According to r2SCAN meta-GGA, ZrZnSb2 [Amm2] has a unit cell volume (Z = 2) of 179.9 Å³ and a volume per atom of 22.49 Å³. At the MACE-MPA-0 (machine-learned potential) level, SrBiAgSe<sub>3</sub> [Cmcm] shows a cell volume V (24 atoms) of 651.4 Å³. According to DFT-LDA, hcp metallic silver [P6<sub>3</sub>/mmc] has a cell volume V (2 atoms) of 32.21 Å³. At the HSE06 hybrid DFT level, Na2ZnSnSe4 [I-42m] shows a cell volume V (Z = 2) of 391.3 Å³.